According to r²SCAN+rVV10 with HSE06 band edges, a Te interstitial in rhombohedral BiSb₃Te₆ (No. 166) (under the most favorable growth conditions for the defect) has a formation energy (charge +4, Fermi level at VBM) of 2.08 eV, a formation energy (charge +3, Fermi level at VBM) of 2.18 eV, a formation energy (charge +2, Fermi level at VBM) of 2.05 eV, a formation energy (charge +1, Fermi level at VBM) of 2.11 eV, a formation energy (charge 0, Fermi level at VBM) of 1.97 eV and a formation energy (charge -2, Fermi level at VBM) of 3.96 eV.